{"compound": "TiHfCSi", "space_group": "Pm, #6", "method": "r²SCAN", "cell volume V [Å³]": 112.8, "number of atoms in the cell": 8}
{"compound": "Mn₄STe₃", "space_group": "R3m, #160", "method": "r²SCAN", "remark": "not the ground state", "cell volume V (hexagonal axes) [Å³]": 712.9, "number of formula units Z": 3}
{"compound": "NaSn3As3", "space_group": "Pmc21", "method": "r²SCAN+rVV10", "cell volume V [Å³]": 396.1, "number of atoms in the cell": 14}
{"compound": "Mg2Ni3Si-type GaRh₃Sm₂", "method": "r²SCAN", "cell volume V (hexagonal axes, 18 atoms) [Å³]": 327.1}
{"compound": "ZnIrF6", "space_group": "R-3", "method": "HSE", "cell volume V (hexagonal axes) [Å³]": 318.0, "number of formula units Z": 3, "volume per atom [Å³]": 13.25}
{"compound": "Cu₂NaBr₃", "space_group": "Cmcm, #63", "method": "MACE-MPA-0 (machine-learned potential)", "cell volume V [Å³]": 655.9, "number of formula units Z": 4}
{"compound": "PbMgF₆", "space_group": "R3̄, #148", "method": "optB88-vdW", "cell volume V (hexagonal axes, 24 atoms) [Å³]": 323.9}
{"compound": "weberite-type calcium pyroantimonate", "method": "r²SCAN+rVV10", "cell volume V (Z = 4) [Å³]": 554.8, "volume per atom [Å³]": 12.61}
{"compound": "Rh₂Ir₇", "space_group": "P3̄1m, #162", "method": "PET-MAD-S 1.6 (machine-learned potential)", "cell volume V [Å³]": 127.4, "number of atoms in the cell": 9, "volume per atom [Å³]": 14.16}
{"compound": "TiRh₂MgO₆", "space_group": "R3, #146", "method": "r²SCAN+U", "cell volume V (hexagonal axes, Z = 3) [Å³]": 311.1}
{"compound": "FeB-type zirconium monosilicide", "method": "r²SCAN", "cell volume V [Å³]": 141.3, "number of atoms in the cell": 8}
{"compound": "HgFe₆Mn", "space_group": "P4/nmm, #129", "method": "r²SCAN", "cell volume V [Å³]": 214.1, "number of atoms in the cell": 16, "volume per atom [Å³]": 13.38}
{"compound": "RhCa₂Si₂", "space_group": "C2/m, #12", "method": "r²SCAN", "cell volume V [Å³]": 411.2, "number of atoms in the cell": 20}
{"compound": "rock-salt GeS", "space_group": "Fm-3m", "method": "GGA-PBE", "cell volume V [Å³]": 160.6, "number of formula units Z": 4}
{"compound": "Pb2Cu7(AsO4)6", "space_group": "P-1", "method": "r²SCAN", "cell volume V (Z = 1) [Å³]": 486.7}
{"compound": "CuMo", "space_group": "P4/mmm, #123", "method": "r²SCAN", "cell volume V (Z = 1) [Å³]": 27.10}
{"compound": "TaNb₄C₂N₃", "space_group": "P6̄m2, #187", "method": "PET-OMat-S (machine-learned potential)", "cell volume V [Å³]": 113.4, "number of atoms in the cell": 10}
{"compound": "BiTaHf₂", "space_group": "P4/nmm, #129", "method": "r²SCAN", "cell volume V (Z = 2) [Å³]": 189.8}
{"compound": "Al₅NP₄", "space_group": "Imm2, #44", "method": "GFN1-xTB (tight binding)", "cell volume V (20 atoms) [Å³]": 390.7}
{"compound": "ZrBi₂Cs₂Se₆", "space_group": "P3̄1m, #162", "method": "r²SCAN+rVV10", "cell volume V [Å³]": 373.1, "number of formula units Z": 1}
{"compound": "Al₃B₂P₄As", "space_group": "Cm, #8", "method": "r²SCAN", "cell volume V (20 atoms) [Å³]": 341.1}
{"compound": "barium tetraborate", "space_group": "Pmn2₁, #31", "method": "r²SCAN", "cell volume V (24 atoms) [Å³]": 212.9}
{"compound": "CdPSeS₂", "space_group": "C2/m, #12", "method": "optB88-vdW", "cell volume V [Å³]": 476.2, "number of atoms in the cell": 20, "volume per atom [Å³]": 23.81}
{"compound": "double perovskite InAgCs₂F₆", "method": "r²SCAN", "cell volume V [Å³]": 742.7, "number of atoms in the cell": 40}
{"compound": "Au4Ag4Sn", "space_group": "I4/mmm", "method": "PET-OMat-S (machine-learned potential)", "cell volume V (Z = 2) [Å³]": 333.7}
{"compound": "Fe₆MnGe", "space_group": "P6̄m2, #187", "method": "GGA-PBEsol", "remark": "doubtful", "cell volume V [Å³]": 85.99, "number of formula units Z": 1}
{"compound": "HgCd₂MgS₄", "space_group": "Cm, #8", "method": "GGA-PBEsol", "cell volume V [Å³]": 389.9, "number of formula units Z": 2, "volume per atom [Å³]": 24.37}
{"compound": "TlFe₂O₃", "space_group": "Cmcm, #63", "method": "GGA-PBEsol", "cell volume V (Z = 4) [Å³]": 431.2, "volume per atom [Å³]": 17.97}
{"compound": "Sn₃TeS₃Se₂", "space_group": "P3m1, #156", "method": "r²SCAN+D3(BJ)", "cell volume V (Z = 1) [Å³]": 229.8}
{"compound": "SnCu₂", "space_group": "Fd3̄m, #227", "method": "LDA", "cell volume V (24 atoms) [Å³]": 354.1}
{"compound": "3C-gallium(III) phosphide", "method": "GFN1-xTB (tight binding)", "cell volume V (Z = 4) [Å³]": 180.2}
{"compound": "Fe₂CoTe₃", "space_group": "Pmmn, #59", "method": "r²SCAN", "cell volume V [Å³]": 313.3, "number of formula units Z": 2, "volume per atom [Å³]": 26.11}